Simulation summary

Formula	Symmetry	System	Theory	Result
LiFeO2	I-42d	transition: Néel	r²SCAN linear response, mean field	mean-field Néel temperature by linear response 1496 K
Fe<sub>2</sub>GeSe<sub>5</sub>	C2	transition: Néel	r²SCAN linear response	mean-field Néel temperature by linear response 1254 K; Curie-Weiss temperature by linear response -1224 K; magnon bandwidth by linear response 155 meV; magnon speed by linear response 74.0 km/s